We ran r2SCAN shifted to the HSE06 gap on Er(HSO4)3 (space group P21/c) (remark: 4f levels left out) and found that its direct absorption onset at α = 1 μm⁻¹ is 8.25 eV, its theoretical offset of the absorption onset above the band gap is 0.13 eV, its direct absorption onset at α = 10 μm⁻¹ is 8.49 eV, its direct absorption coefficient at 589 nm is 0.00 per μm and its photovoltaic efficiency limit of a 0.5 μm film from direct optical transitions is 0.0 %.